Simulation summary

formula & symmetry & system & method & electronic heat capacity coefficient [mJ/(mol K²)] \\
\hline
SnMoS2Se2 & Pm & at 4 GPa & PBEsol+DMFT & 4.584 \\
Mg2Pd4Sn3 & - & (001) film, about 9 Å thick ({0001} on the underlying hexagonal axes), with Si for the outermost Sn & PBEsol+DMFT & 8.136 \\